Simulation summary

1. RbTlAsS3 [C2/m]: r²SCAN+rVV10 volume per atom 30 Å³/atom
2. Li3WO4 [P-1]: r2SCAN meta-GGA volume per atom 9 Å³/atom
3. Ag2B2Te3Se [C2]: r2SCAN meta-GGA volume per atom 23 Å³/atom
4. MgWN2 [R3m]: r2SCAN meta-GGA volume per atom 10 Å³/atom
5. PtAgRu6 [P4/mmm]: r²SCAN+SOC volume per atom 14 Å³/atom
6. PtCoCu2Al6 [P3m1]: DFT (PBEsol) volume per atom 15 Å³/atom
7. ScPd6Pb2 [P-62m]: r²SCAN+rVV10 volume per atom 17 Å³/atom
8. GaSi2GeC3N [Pm]: r2SCAN meta-GGA volume per atom 11 Å³/atom